Computed values

formula, space group, system, theory, remark, result
monoclinic Ca3Ce2PuP6, C2/m, -, r²SCAN, -, density of states effective mass for electrons 13 m_e; electron effective density of states (Nc) at 300 K 1.2e+21 cm⁻³; ΔE to next CB (same spin) 0.04 eV; valence-band hole effective mass 1.6 m_e; effective hole mass for density of states calculations 1.5 m_e; effective density of states at the valence band edge at 300 K 4.6e+19 cm⁻³
cubic Hg2Ta2O7, Fd-3m, -, r²SCANh, -, formation enthalpy -2.2 eV atom⁻¹
tetragonal NbAsP, P4/nmm, cell parameters taken from HfAsP, PBEsol+DMFT, -, max. long-lived d moment (PM state) 0.074 Bohr magnetons; max. d-shell μ_inst 1.709 Bohr magnetons; effective mass enhancement 1.058
orthorhombic Pt2AuZn4, Cmmm, "(010) facet, top layer AuZn2, then Pt", r²SCAN, -, vacuum work function 4.8 eV
niobium iron antimonide half-Heusler, -, -, AM05, -, Nb spin moment 0.00 Bohr magnetons; Fe spin moment 0.00 Bohr magnetons
CaTi2F10, C2, -, r²SCAN, -, Frohlich constant for electrons 26.3; Fröhlich polaron coupling constant for holes 20.0; mean LO phonon frequency ωLO 45 meV
trigonal Li2SrCaBi2, P-3m1, -, r²SCAN shifted to the HSE06 gap + SOC, -, refractive index at 589 nm (E ⊥ c) 3.95; RI at 589 nm (along c) 4.31
tetragonal LaOF(001) grown on hexagonal WN(10-10), -, -, r²SCAN+rVV10, an idealized interface; this method failed its lab check, inverse areal capacitance of the interface with ions free to relax 0.4 m²/F; relaxed-ion EOT penalty 0.1 Å
monoclinic ZnRu2(NH3)6Br7, P21/m, -, r²SCAN+rVV10, -, saturation magnetisation μ_0M_s 0.026 T
cubic ordered Rb0.875Na0.125Si, Pa-3, -, HSE, -, theoretical direct band gap 2.34 eV; theoretical band-gap energy (incl. SOC) 2.31 eV
triclinic ordered ReS0.5Te1.5, P-1, "ultrathin sheet, 1-layer slab", HSE06+D3, -, cleavage energy Ecl 0.3 J/m2
trigonal MgTiTe, P3m1, -, r²SCAN+rVV10, -, highest magnetic moment on any atom 1.34 Bohr magnetons; saturation magnetisation μ_0M_s 0.01 T; absolute value of the spin polarization at EF 8 %
orthorhombic Sr2CuTiSe5, Cmc21, -, r²SCAN, -, 3d-projected electron count per Cu site in the occupied bands 9.6; centroid of the occupied Cu 3d PDOS (EF = 0) -2.53 eV; 3d-projected electron count per Ti site in the occupied bands 2.6; centroid of the occupied Ti 3d PDOS (EF = 0) -2.61 eV; 4p-projected electron count per Se site in the occupied bands 4.9; centroid of the occupied Se 4p PDOS (EF = 0) -2.38 eV
C9H10ClCuNO3P, P-1, -, r²SCAN+rVV10, -, 2p-projected electron count per C site in the occupied bands 2.7; centroid of the occupied C 2p PDOS (E_VBM = 0) -5.70 eV; 3p-projected electron count per P site in the occupied bands 3.1; centroid of the occupied P 3p PDOS (E_VBM = 0) -3.42 eV; 2p-projected electron count per O site in the occupied bands 4.4; centroid of the occupied O 2p PDOS (E_VBM = 0) -4.77 eV
trigonal barium tetragermanate, P321, "(10-10) facet, top layer O, then GeO, from the bulk band edges", r²SCAN, -, conduction band minimum below the vacuum level 4.4 eV
monoclinic Ca2MnBr6, C2/m, -, r²SCAN+U+rVV10 shifted to the HSE06 gap, -, direct absorption onset at α = 1 μm⁻¹ 5.38 eV; theoretical absorption onset relative to the band gap 0.66 eV; direct absorption onset at α = 10 μm⁻¹ 5.74 eV; direct absorption coefficient at 589 nm 0.00 per μm; η_max of an ideal 0.5 μm thick solar cell (direct transitions only) 0.0 %
tetragonal HfVO4, I41md, -, r²SCAN+U shifted to the HSE06 gap, -, theoretical absorption onset relative to the band gap 0.14 eV; direct absorption onset at α = 10 μm⁻¹ 3.97 eV; direct absorption coefficient at 589 nm 0.00 per μm; η_max of an ideal 0.5 μm thick solar cell (direct transitions only) 10.2 %
orthorhombic germanium(II) sulfide, Pnma, -, r²SCAN + SOC, -, Seebeck coefficient S of the undoped material at 600 K -586 μV/K; Seebeck coefficient S of the undoped material at 900 K -390 μV/K
"amorphous Te-Ge-Se (28 at.% Ge and 12 at.% Se, balance Te)", -, -, r²SCAN+rVV10, a learned potential made the glass; this method failed its lab check; its conductivities tend to be low, harmonic (Allen-Feldman) thermal conductivity at 100 K 0.121 W/m·K; harmonic (Allen-Feldman) thermal conductivity at 150 K 0.125 W/m·K; harmonic (Allen-Feldman) thermal conductivity at 200 K 0.127 W/m·K; harmonic (Allen-Feldman) thermal conductivity at 250 K 0.128 W/m·K; harmonic (Allen-Feldman) thermal conductivity at 400 K 0.129 W/m·K; harmonic (Allen-Feldman) thermal conductivity at 500 K 0.129 W/m·K
CdO, Fm-3m, +2.4% biaxial strain in the (001) plane, r²SCAN, -, DOS within ~0.2 eV of EF 0.045 states/eV per atom; ΔE vs. the undeformed cell 9.045 meV/atom; average in-plane stress (tensile positive) 4.358 GPa
PdS6Br2, P-1, "+1% uniaxial strain along [001], other dimensions held", SOGGA11-X, -, theoretical lowest direct bandgap 4.040 eV
tetragonal protactinium diphosphide, P4/nmm, "(101) facet, top layer P, then P and Pa", r²SCAN, -, vacuum work function 4.7 eV
Sr4Al6O12Te sodalite, -, at a temperature of 300 K, r²SCAN, -, ω at 50% κph accumulation (100 nm grains) 223 1/cm; ω at 90% κph accumulation (100 nm grains) 512 1/cm
trigonal Co2Al2Si, P-3m1, -, r²SCAN, -, red-green coordinate a* minus yellow-blue coordinate b* -12